{"compound": "Ca4PI5", "space_group": "C2/m", "method": "LDA", "volume of the unit cell (Z = 2) [Å³]": 662.4}
{"compound": "Cu3Zn", "space_group": "P-6m2", "method": "HSE06", "volume of the unit cell (Z = 1) [Å³]": 50.16, "volume per atom [Å³]": 12.54}
{"compound": "BaSbBr", "space_group": "Fdd2", "method": "PW91", "volume of the unit cell [Å³]": 958.7, "number of atoms in the cell": 24}
{"compound": "Hf2O3S", "space_group": "P2_1/c", "method": "r2SCAN", "volume of the unit cell (Z = 4) [Å³]": 301.2}
{"compound": "Mg2CdAs2O8", "space_group": "P-1", "method": "PET-OMat-S (machine-learned potential)", "volume of the unit cell [Å³]": 175.5, "number of atoms in the cell": 13}
{"compound": "YLuSi2O7", "space_group": "C2", "method": "PBEsol", "volume of the unit cell [Å³]": 281.3, "number of formula units Z": 2}
{"compound": "ScCuOSe", "space_group": "P4/nmm", "method": "SCAN+rVV10", "volume of the unit cell (Z = 2) [Å³]": 116.6, "volume per atom [Å³]": 14.58}
{"compound": "CdI2-type TiCl2", "method": "r²SCAN+rVV10", "volume of the unit cell (3 atoms) [Å³]": 65.07, "volume per atom [Å³]": 21.69}
{"compound": "Cs2HgIBr3", "space_group": "Immm", "method": "r2SCAN", "volume of the unit cell [Å³]": 606.1, "number of formula units Z": 2}
{"compound": "C7H10N2O6", "space_group": "P2_1", "method": "r²SCAN+rVV10", "volume of the unit cell [Å³]": 436.0, "number of atoms in the cell": 50, "volume per atom [Å³]": 8.720}
{"compound": "YCu2Si2", "space_group": "I4/mmm", "method": "PBE", "volume of the unit cell [Å³]": 158.3, "number of atoms in the cell": 10}
{"compound": "HfN", "space_group": "P6_3/mmc", "method": "r2SCAN", "volume of the unit cell [Å³]": 94.40, "number of atoms in the cell": 8}
{"compound": "Sc2Pd8Zn2InGa3", "space_group": "Immm", "method": "MACE-MPA-0 (machine-learned potential)", "remark": "doubtful: it relaxed to a cell whose proportions differ from the given one's by over 8%", "volume of the unit cell [Å³]": 508.4, "number of formula units Z": 2}
{"compound": "SrCaCu2O4", "space_group": "Amm2", "method": "vdW-DF-cx", "volume of the unit cell [Å³]": 212.3, "number of atoms in the cell": 16}
{"compound": "AuIn4", "space_group": "C2/m", "method": "PET-OMAD-S (machine-learned potential)", "volume of the unit cell (Z = 2) [Å³]": 239.6}
{"compound": "YCoSn2", "space_group": "P2_1/m", "method": "r2SCAN", "volume of the unit cell (8 atoms) [Å³]": 176.8}
{"compound": "Ca2Y4AlGaO2", "space_group": "I4/mmm", "method": "HSE06", "volume of the unit cell [Å³]": 420.6, "number of formula units Z": 2}
{"compound": "Pd6ThO8", "space_group": "Fm-3m", "method": "SCAN", "volume of the unit cell [Å³]": 910.8, "number of atoms in the cell": 60}
{"compound": "Cr2FePt9", "space_group": "P4/mmm", "method": "BEEF-vdW", "volume of the unit cell (Z = 1) [Å³]": 183.1}
{"compound": "HfMo2O8", "space_group": "P-3m1", "method": "r²SCAN+D3(BJ)", "volume of the unit cell [Å³]": 174.0, "number of atoms in the cell": 11}
{"compound": "Li2PbW2TeO12", "space_group": "P2/c", "method": "r²SCAN+U", "volume of the unit cell (36 atoms) [Å³]": 415.8}
{"compound": "GdAuOSe", "space_group": "P4/nmm", "method": "r2SCAN", "volume of the unit cell [Å³]": 148.8, "number of formula units Z": 2}
{"compound": "GaZrP2F", "space_group": "Amm2", "method": "PET-MAD-S 1.6+D3(BJ) (machine-learned potential)", "volume of the unit cell (10 atoms) [Å³]": 188.4}
{"compound": "YScMg14", "space_group": "F-43m", "method": "r2SCAN", "volume of the unit cell (Z = 16) [Å³]": 6036, "volume per atom [Å³]": 23.58}
{"compound": "HgBa2CoO4", "space_group": "P4/mmm", "method": "PBEsol", "volume of the unit cell [Å³]": 139.8, "number of formula units Z": 1}
{"compound": "LiMgP", "space_group": "P6_3mc", "method": "r2SCAN", "volume of the unit cell (Z = 2) [Å³]": 108.0, "volume per atom [Å³]": 18.00}
{"compound": "VTc2Rh", "space_group": "Cmcm", "method": "r2SCAN", "volume of the unit cell [Å³]": 221.8, "number of formula units Z": 4}
{"compound": "CoPt2Cu", "space_group": "P-6m2", "method": "PET-OMat-S (machine-learned potential)", "volume of the unit cell (Z = 1) [Å³]": 55.12, "volume per atom [Å³]": 13.78}
{"compound": "Sr2Zn3Al5", "space_group": "P-4m2", "method": "r²SCAN+rVV10", "volume of the unit cell [Å³]": 208.1, "number of formula units Z": 1, "volume per atom [Å³]": 20.81}
{"compound": "rock-salt NaBr", "space_group": "Fm-3m", "method": "PBE", "volume of the unit cell (8 atoms) [Å³]": 219.6}
{"compound": "Ag4Pt2GaSi", "space_group": "P-6m2", "method": "HSE06", "volume of the unit cell [Å³]": 139.3, "number of formula units Z": 1}
{"compound": "AsO2", "space_group": "Im-3m", "method": "r²SCAN+D3(BJ)", "remark": "doubtful", "volume of the unit cell (Z = 12) [Å³]": 402.1, "volume per atom [Å³]": 11.17}